With DFT (LDA), we obtain for HfO2 (space group P42/nmc) a unit cell volume of 63.14 Å³ and a number of formula units Z of 2. Calculations on ZrSiN2O (space group Cc, monoclinic) with DFT-PBE yield a unit cell volume (20 atoms) of 313.9 Å³ and a volume per atom of 15.70 Å³. With DFT-PBEsol, we obtain for Pd6HfSn (space group Fm-3m, cubic) a unit cell volume of 497.0 Å³ and a number of atoms in the cell of 32. Calculations on Ba2RuGaO6 (space group Fm-3m, cubic) with DFT-HSE06 (remark: not the ground state) yield a unit cell volume (40 atoms) of 503.7 Å³.